First-principles data

Q: What does PBE+D3(BJ) give for Mg3ZnO4 (space group Pm-3m)?
A: The volume of the unit cell is 75.92 Å³, the number of atoms in the cell is 8 and the volume per atom is 9.490 Å³.

Task: estimate the HSEsol result for Au2InBi (space group P4/mmm) (remark: doubtful: the k-mesh, or the interpolation on it, may be too coarse).
Answer: volume of the unit cell 94.56 Å³ and number of atoms in the cell 4

Q: What does AM05 give for dicobalt boride (space group I4/mcm)?
A: The volume of the unit cell (Z = 4) is 99.71 Å³.

Task: estimate the HSE result for Ag2Cu3Al2 (space group C2/m).
Answer: volume of the unit cell (14 atoms) 200.3 Å³

Task: estimate the GGA-PBEsol result for Ni3Li2As (space group R-3m).
Answer: volume of the unit cell (hexagonal axes, 18 atoms) 224.6 Å³ and volume per atom 12.48 Å³

Q: What does r²SCAN give for sodium trifluoromanganate (space group Pm-3m) (remark: not the ground state)?
A: The volume of the unit cell is 70.61 Å³ and the number of atoms in the cell is 5.

Task: estimate the MACE-MPA-0 (machine-learned potential) result for GaPdO2 (space group R-3m).
Answer: volume of the unit cell (hexagonal axes, Z = 3) 144.6 Å³ and volume per atom 12.05 Å³

Q: What does r²SCAN give for GeSb12O20 (space group I23)?
A: The volume of the unit cell (Z = 2) is 990.0 Å³.

Q: What does PET-OMat-S (machine-learned potential) give for Bi2Ni2CeLa (space group P-4m2)?
A: The volume of the unit cell is 148.5 Å³, the number of formula units Z is 1 and the volume per atom is 24.75 Å³.

Q: What does PET-OMAD-S (machine-learned potential) give for V7Ir (space group Im-3m)?
A: The volume of the unit cell (16 atoms) is 207.5 Å³.

Q: What does optB88-vdW give for ZnCu2Pd2 (space group I4/mmm)?
A: The volume of the unit cell is 135.9 Å³, the number of formula units Z is 2 and the volume per atom is 13.59 Å³.

Q: What does optB88-vdW give for lutetium monosilicide (space group Cmcm)?
A: The volume of the unit cell (8 atoms) is 160.6 Å³.

Q: What does r²SCAN give for ZrNbO4 (space group P4/mmm)?
A: The volume of the unit cell is 63.69 Å³ and the number of atoms in the cell is 6.

Task: estimate the r2SCAN+rVV10 result for NbTi2 (space group P-3m1).
Answer: volume of the unit cell 52.23 Å³ and number of atoms in the cell 3

Task: estimate the GGA-PBEsol result for TiZrSrBaO6 (space group F-43m).
Answer: volume of the unit cell (40 atoms) 529.4 Å³ and volume per atom 13.23 Å³

Q: What does r²SCAN give for In4SeS5 (space group Pmmn)?
A: The volume of the unit cell is 495.0 Å³ and the number of formula units Z is 2.

Task: estimate the r²SCAN result for GaAlSeSTe (space group Cc).
Answer: volume of the unit cell (20 atoms) 547.7 Å³

Task: estimate the SCAN result for VCr2MnTe6 (space group R-3).
Answer: volume of the unit cell (hexagonal axes, Z = 3) 767.7 Å³ and volume per atom 25.59 Å³

Q: What does r2SCAN+U give for triiron tetraoxide (space group C2/m)?
A: The volume of the unit cell is 303.0 Å³ and the number of formula units Z is 4.

Task: estimate the SevenNet-l3i5 (machine-learned potential) result for AgLi3Y2Ba2 (space group I4mm) (remark: doubtful: it relaxed to a cell whose proportions differ from the given one's by over 8%).
Answer: volume of the unit cell (16 atoms) 517.7 Å³

Task: estimate the HSE result for B2 CoTi.
Answer: volume of the unit cell 27.52 Å³, number of atoms in the cell 2 and volume per atom 13.76 Å³

Task: estimate the r²SCAN result for CoMn6Ge (space group Amm2).
Answer: volume of the unit cell (16 atoms) 220.2 Å³ and volume per atom 13.76 Å³

Task: estimate the r²SCAN result for 4H-ZnS (space group P63mc).
Answer: volume of the unit cell (Z = 4) 156.5 Å³

Task: estimate the r²SCAN result for Li4Ca(BO3)2 (space group Pnnm).
Answer: volume of the unit cell (26 atoms) 256.9 Å³

Q: What does rev-vdW-DF2 give for antimony selenide bromide (space group Pnma)?
A: The volume of the unit cell (Z = 4) is 346.9 Å³ and the volume per atom is 28.91 Å³.

Task: estimate the r²SCAN result for Ni2Si (space group Pmmn).
Answer: volume of the unit cell (6 atoms) 64.62 Å³ and volume per atom 10.77 Å³

Task: estimate the r2SCAN+rVV10 result for Cd11Zn4AuTe16 (space group I-42m).
Answer: volume of the unit cell (Z = 2) 2081 Å³ and volume per atom 32.52 Å³

Q: What does vdW-DF2 give for defect chalcopyrite zinc indium telluride?
A: The volume of the unit cell is 536.1 Å³ and the number of atoms in the cell is 14.

Q: What does r2SCAN+U give for Mn2YCaO6 (space group Pmc21)?
A: The volume of the unit cell (20 atoms) is 216.4 Å³.

Q: What does GGA-PBE give for Ni2IrFe (space group Fm-3m) (remark: doubtful: a missing or small moment may come from starting with too little spin, or none)?
A: The volume of the unit cell (Z = 4) is 188.5 Å³.

Task: estimate the r²SCAN result for AlCuTi2 (space group Cmmm).
Answer: volume of the unit cell (Z = 2) 120.6 Å³

Task: estimate the PET-OMAD-S (machine-learned potential) result for AuPS4 (space group I-4) (remark: doubtful: it relaxed to a cell whose proportions differ from the given one's by over 8%).
Answer: volume of the unit cell 258.0 Å³ and number of formula units Z 2